Calculated properties

PBE run on ZrNbN2 (P4/mmm) finished: unit cell volume = 45.77 Å³, number of atoms in the cell = 4
r2SCAN run on anti-Ruddlesden-Popper Sr₄Sb₂O (I4/mmm) finished: unit cell volume (Z = 2) = 429.0 Å³
r2SCAN run on La₈Ge₅P (I-4) finished: unit cell volume = 813.1 Å³, number of formula units Z = 2, volume per atom = 29.04 Å³
r2SCAN run on La₂Cu₂Al (P4/mbm) finished: unit cell volume (10 atoms) = 232.0 Å³, volume per atom = 23.20 Å³
r2SCAN run on Li2HgSiSe3Te (Cm) finished: unit cell volume (16 atoms) = 410.6 Å³
PBE run on ordered Sn₀.₂₅Si₀.₂₅Ge₀.₅ (P-4m2) finished: unit cell volume = 103.2 Å³, number of atoms in the cell = 4, volume per atom = 25.81 Å³
r2SCAN run on D022 NbGa₃ finished: unit cell volume (Z = 2) = 125.4 Å³, volume per atom = 15.67 Å³
PBEsol run on NaK2AgO2 (I4/mmm) finished: unit cell volume = 250.8 Å³, number of formula units Z = 2
PBE run on ordered In₀.₅Ga₀.₅N (Pmc2₁) finished: unit cell volume = 109.8 Å³, number of atoms in the cell = 8
PBEsol run on Ta₃Ru₂ (P4/mmm) finished: unit cell volume = 159.0 Å³, number of atoms in the cell = 10, volume per atom = 15.90 Å³
PBEsol run on InGa₄Sb₅ (R3m) finished: unit cell volume (hexagonal axes) = 892.4 Å³, number of formula units Z = 3, volume per atom = 29.75 Å³
HSE06 run on CrAu₃ (Pm-3m) finished: unit cell volume (4 atoms) = 68.91 Å³, volume per atom = 17.23 Å³
r2SCAN run on TaAs (tantalum arsenide) (F-43m) finished: unit cell volume = 191.8 Å³, number of formula units Z = 4
RPBE run on Sc₃PbC (Pm-3m) finished: unit cell volume = 97.94 Å³, number of atoms in the cell = 5, volume per atom = 19.59 Å³
r2SCAN run on Cu(SO₂)₂(PF₆)₂ (Fdd2) finished: unit cell volume = 2251 Å³, number of atoms in the cell = 168
PET-OMat-S (machine-learned potential) run on Mg2CdSc3Ta3 (Fmm2) finished: unit cell volume (36 atoms) = 745.5 Å³